MoNbLiO6 (R3)
functional: r2SCANh
volume of the conventional unit cell (hexagonal axes, 27 atoms): 336.4 Å³

cubic spinel In2CdO4
functional: vdW-DF-cx
unit cell volume: 797.0 Å³
number of formula units Z: 8

Zn2LiGe (Fm-3m)
functional: DFT (r2SCAN)
unit-cell volume (Z = 4): 247.8 Å³

GaPt (P6/mmm)
functional: DFT (r2SCAN)
volume of the conventional unit cell: 105.6 Å³
number of formula units Z: 3
volume per atom: 17.60 Å³

CaMgAsCl (R-3m)
functional: PBEsol+D3(BJ)
remark: doubtful: it relaxed to a cell whose proportions differ from the given one's by over 8%
volume of the conventional unit cell (hexagonal axes): 548.5 Å³
number of atoms in the cell: 24
volume per atom: 22.85 Å³

MgCu2SiSeS3 (Cm)
functional: r2SCAN+rVV10
volume of the conventional unit cell (16 atoms): 306.4 Å³

AlB5N6 (P-6m2)
functional: CHGNet 0.3.0+D3(BJ) (machine-learned potential)
volume of the conventional unit cell: 118.6 Å³
number of atoms in the cell: 12

WVN2 (P-6m2)
functional: DFT (LDA)
conventional cell volume (4 atoms): 36.29 Å³